Crystal & Space group & Method & Result \\
\hline
Hf2GeC & P63/mmc & DFT (r2SCAN) & unit-cell volume 126.6 Å³; number of atoms in the cell 8 \\
Hf$_3$ZrB$_4$ & Cm, No. 8 & DFT (r2SCAN) & unit-cell volume 209.2 Å³; number of formula units Z 2 \\
SrSnZnSb$_2$ & Cmc2$_1$, No. 36 & DFT (r2SCAN) & unit-cell volume 597.6 Å³; number of atoms in the cell 20 \\
Pd8Bi2Se & C2/m & DFT (r2SCAN) & unit-cell volume 380.2 Å³; number of formula units Z 2 \\
ordered Ga$_{0.5}$Al$_{0.5}$Sb & R3m, No. 160 & PET-OMAD-S+D3(BJ) (machine-learned potential) & unit-cell volume (hexagonal axes) 334.3 Å³; number of atoms in the cell 12 \\
cobalt metagermanate & R3c, No. 161 & r2SCAN+U & unit-cell volume (hexagonal axes) 287.4 Å³; number of atoms in the cell 30 \\
ordered SrS$_{0.5}$Se$_{0.5}$ & P4/mmm, No. 123 & DFT (r2SCAN) & unit-cell volume 117.0 Å³; number of atoms in the cell 4 \\
Hg4RhNi & I4/mmm & PET-OMat-S (machine-learned potential) & unit-cell volume 256.8 Å³; number of formula units Z 2 \\
1T-niobium ditelluride & - & rev-vdW-DF2 & unit-cell volume (Z = 1) 82.35 Å³ \\
sodium ditungstate & Cmc2$_1$, No. 36 & r2SCAN+rVV10 & unit-cell volume 543.0 Å³; number of formula units Z 4 \\
MnTi$_2$SnO$_6$ & R3, No. 146 & DFT (PBEsol) & unit-cell volume (hexagonal axes) 340.1 Å³; number of formula units Z 3 \\
Mn$_2$O$_3$(OH) & Pc, No. 7 & r2SCAN+U & unit-cell volume (Z = 2) 121.7 Å³ \\
Ho2GeSi & Amm2 & DFT (r2SCAN) & unit-cell volume 173.1 Å³; number of formula units Z 2 \\
Co$_2$GaGe$_2$ & P-3m1, No. 164 & DFT (r2SCAN) & unit-cell volume 67.11 Å³; number of formula units Z 1 \\
spherocobaltite (cobalt carbonate) & - & rVV10 & unit-cell volume (hexagonal axes) 285.0 Å³; number of atoms in the cell 30; volume per atom 9.500 Å³ \\
trirutile lithium hexafluorogermanate & - & DFT (PBEsol) & unit-cell volume 186.2 Å³; number of atoms in the cell 18 \\